Computed values

RbAgZrSeS₂ in P2₁/m, monoclinic, absolute temperature 300 K / r2SCAN+rVV10 / a-axis lattice thermal conductivity 0.78 W m-1 K-1 / phonon thermal conductivity along b 1.9 W m-1 K-1 / lattice thermal conductivity along the c axis 0.96 W m-1 K-1
Ba2GeS5 in Cm / r2SCAN+rVV10 / computed bandgap energy 1.79 eV